Within rSCAN, TlGeP (P3m1) is found to have a cell volume V of 156.2 Å³, a number of formula units Z of 2 and a volume per atom of 26.04 Å³.